PtRh9Co2 (P4/mmm); r2SCAN; states at Fermi level with spin-orbit coupling 1.13 per eV per atom; cohesive energy with spin-orbit coupling 5.13 eV/atom
CaTeO4 (calcium tellurate) (P2/c); PET-OMat-S (machine-learned potential); lowest optical phonon at the zone centre (negative if imaginary) 105.3 cm⁻¹
Ir3CoCa2Ge4 (P-4m2); r2SCAN; electrons per atom (filled shells, Ge 4p) 3.0; band centre from the Fermi level (filled shells, Ge 4p) -4.01 eV
Mn2AsO5H (Pnnm); r2SCAN+U; elastic constant (C11) 77.7 GPa; elastic constant (C12) 54.5 GPa; elastic constant (C13) 57.8 GPa; elastic constant (C22) 151 GPa; elastic constant (C23) 61.1 GPa; elastic constant (C33) 129 GPa
RuCo3Hf2 (R-3m); r2SCAN; quadrupole coupling size (Ru) 86.1 MHz; highest NQR line (Ru) 25.8 MHz; field gradient Vzz (Co) -5.45 ×10²¹ V/m²; field gradient's asymmetry (Co) 0.12; quadrupole coupling size (Co) 55.3 MHz; highest NQR line (Co) 11.8 MHz
zinc-blende beryllium selenide (F-43m), under biaxial strain of +1.2% in the (111) plane; r2SCAN; lowest optical phonon at the zone centre (negative if imaginary) 475.3 cm⁻¹
GaPt2Ca (R-3m); r2SCAN; mean Bader basin volume (Ca) 13.2 Å³; mean Bader basin volume (Pt) 23.0 Å³; mean Bader basin volume (Ga) 13.3 Å³
SnMg16La2 (R3m); r2SCAN; states at the Fermi level per eV per atom of its element (La 5d) 0.80; states at the Fermi level per eV per atom of its element (La 4f) 0.11; states at the Fermi level per eV per atom of its element (Sn 5s) 0.047; states at the Fermi level per eV per atom of its element (Sn 5p) 0.20
amorphous 71.8ZnO-28.2In2O3 (mol%); r2SCAN+rVV10 (remark: a learned potential made the glass); harmonic heat capacity (100 K) 0.198 J/(g K); harmonic heat capacity (150 K) 0.282 J/(g K); harmonic heat capacity (200 K) 0.344 J/(g K); harmonic heat capacity (250 K) 0.388 J/(g K); harmonic heat capacity (300 K) 0.419 J/(g K); harmonic heat capacity (400 K) 0.456 J/(g K)
CoRh (P-3m1); r2SCAN; net moment 1.11 μB per atom
RuNbAs (F-43m); r2SCAN; mean Bader charge (Nb) 1.33 e; mean Bader charge (Ru) -0.77 e; mean Bader charge (As) -0.56 e
GaAuMgSe3 (Cm); r2SCAN; volume 25.2 Å³ per atom